compound; symmetry; case; theory; remark; result
sodium hexatitanate; #12; -; DFT (r2SCAN); -; "vibrational free energy (50 K) 68 meV/atom; vibrational free energy (100 K) 67 meV/atom; vibrational free energy (200 K) 58 meV/atom; vibrational free energy (298 K) 42 meV/atom; vibrational free energy (600 K) -44 meV/atom; vibrational free energy (1000 K) -212 meV/atom"
MnCs2Se2; #72; -; r2SCAN+rVV10; -; "highest phonon frequency 232 cm-1; highest longitudinal phonon frequency at gamma 232 cm-1; mean phonon frequency 102 cm-1; Debye temperature of the mean phonon frequency 195 K; widest phonon gap 32 cm-1; zero point energy 18.9 meV/atom"
AlB2-type YSi2(10-11) on an orthorhombic AlGaN2(010) [wurtzite (10-10)] substrate; -; -; r2SCAN+rVV10; this method failed a lab check: work of separation; work of separation 1.93 J/m²
Sn3Sb8; R-3m; -; r2SCAN+rVV10; -; states at Fermi level with spin-orbit coupling 0.17 per eV per atom
Sr3PbCu2O4F4; Amm2; -; SevenNet-l3i5 (machine-learned potential); -; "transverse speed of sound in a polycrystal 2.547 km/s; elastic Debye temperature 343.4 K"
C2H4S2; #33; +0.75% shear strain between [010] and [100]; r2SCAN+D4; doubtful: the cell may not be fully relaxed; energy relative to the unstrained cell 0.068 meV/atom
a-P0.6Mg0.4O1.9/4H-SiC stack; -; -; r2SCAN with hybrid band edges; "a learned potential made the glass; this method failed a lab check: barrier for electrons"; electron barrier 3.59 eV
RhNb14Ta; #123; -; DFT (r2SCAN); -; volume 17.7 Å³ per atom
D019 Co3Nb; -; -; DFT (r2SCAN); -; "largest spin moment within a sphere 1.22 μB; best other order less best altermagnet -21 meV per magnetic atom"
Zn8Pd4La; #12; cadmium substitutional on zinc (CdZn) (14-fold site), 1 in 16; DFT (r2SCAN); -; substitution energy 0.14 eV
Au3Mg9Ca; #12; -; DFT (r2SCAN); -; states at the Fermi level 0.41 per eV per atom
CsAgHg2Cl6; C2/c; -; r2SCAN+rVV10; -; "nearest neighbours (Hg–Cl) 2.36 Å; nearest neighbours (Ag–Cl) 2.45 Å; nearest neighbours (Cs–Cl) 3.38 Å"
BaTeO3; P21/c; -; r2SCAN shifted to the HSE06 gap; -; "onset of direct absorption at 1 per μm 5.22 eV; calculated onset above band gap 0.05 eV; onset of direct absorption at 10 per μm 5.36 eV; direct absorption at 589 nm 0.00 per μm; efficiency of an ideal solar cell 0.5 μm thick by direct absorption 0.0 %"
W2TiO6; #14; -; DFT (r2SCAN); -; energy of formation -2.48 eV per atom
GdRbCl4; #2; -; r2SCAN+rVV10; -; "nearest neighbours (Gd–Cl) 2.66 Å; nearest neighbours (Rb–Cl) 3.21 Å"
AlSr3Sb3; #64; -; r2SCAN + SOC; The undoped crystal's own electrons and holes change the coefficient by 10 μV/K or more up to 10¹⁹ per cm³ at 900 K, and the second set's often at heavier doping and lower temperature too. Those values hang on the gap, and on giving electrons and holes the same relaxation time. r2SCAN usually makes a gap too narrow. HSE06 gives these bands a gap of 0.83 eV; "undoped Seebeck coefficient (c, 600 K) -38 μV/K; undoped Seebeck coefficient (c, 900 K) -74 μV/K"
K2RbTeF; #123; -; HLE17; -; calculated smallest direct gap 3.196 eV
TiSc2N; #71; -; PET-OMAD-S (machine-learned potential); without LO-TO splitting; top optical phonon 580 cm⁻¹
Pd2TiMg3; #227; -; DFT (r2SCAN); -; volume 18.1 Å³ per atom
SrMg3C4O12; #155; -; DFT (r2SCAN); -; "strongest infrared line 1429 cm-1; strongest infrared line's intensity 6242 km/mol; total infrared intensity 14325 km/mol; highest polar longitudinal frequency 1627 cm-1"
TiPtSr2O6; #87; conduction electrons; HSE06 + SOC; -; "Seebeck coefficient at 300 K (doping 1e+18 per cm³) -534 μV/K; Seebeck coefficient at 300 K (doping 1e+19 per cm³) -337 μV/K; Seebeck coefficient at 300 K (doping 1e+20 per cm³) -154 μV/K; Seebeck coefficient at 300 K (doping 1e+21 per cm³) -56 μV/K"
antifluorite potassium hexachloroplatinate(IV); -; oxygen substitutional on chlorine (OCl), in equilibrium with the phases into which the crystal would decompose; r2SCAN+rVV10 with HSE06 band edges; -; "formation energy with Fermi level at valence band top (charge 0) 1.73 eV; formation energy with Fermi level at valence band top (charge -1) 4.57 eV"
BiTl3O3; #11; -; r2SCAN+rVV10 shifted to the HSE06 gap; -; "calculated onset above band gap 0.12 eV; onset of direct absorption at 10 per μm 2.22 eV; direct absorption at 589 nm 7.6 per μm; efficiency of an ideal solar cell 0.5 μm thick by direct absorption 25.9 %"
bcc Mo(110)/trigonal HfS2(0001); -; -; r2SCAN+rVV10 with HSE06 band edges; this method failed a lab check: a barrier's change between two metals on one substrate; "electron barrier 0.20 eV; hole barrier 1.64 eV"
In3RhSc3Ge2; #189; -; DFT (r2SCAN); -; energy of formation -0.69 eV per atom
C4H20B4Cl2N2O6; #2; +0.8% uniaxial strain along [010]; GW (G0W0@r2SCAN); -; calculated smallest direct gap 7.218 eV
Ga2Y6N; #225; -; hybrid DFT (HSE06); without LO-TO splitting; top optical phonon 418 cm⁻¹
Rb2In2B2P4O18H2; #2; -; DFT (r2SCAN); -; "elastic constant (C45) -1.7 GPa; elastic constant (C46) -6.2 GPa; elastic constant (C56) -3.7 GPa"
stannite CdCu2GeTe4; -; magnesium substitutional on copper (MgCu); hybrid DFT (HSE06); -; "transition level above valence band (+1/0) 0.67 eV; transition level below conduction band (+1/0) 0.02 eV"
SnLi2TeO6; #34; conduction electrons; HSE06 + SOC; -; "highest power factor over relaxation time (300 K) 2.8 ×10¹⁰ W/(m K² s); highest power factor over relaxation time (600 K) 7.7 ×10¹⁰ W/(m K² s); highest power factor over relaxation time (900 K) 14 ×10¹⁰ W/(m K² s)"
IGZO; #10; zinc–tungsten defect pair (ZnGa–WIn), an ordered alloy; DFT (r2SCAN); -; "binding energy (positive if they attract) (W_In(+2) + Zn_Ga(-1) → W_In–Zn_Ga(+1)) 0.62 eV; binding energy (positive if they attract) (W_In(+1) + Zn_Ga(-1) → W_In–Zn_Ga(0)) 0.32 eV"
SrCaB2O5; Pbca; -; DFT (r2SCAN); -; calculated band gap 5.45 eV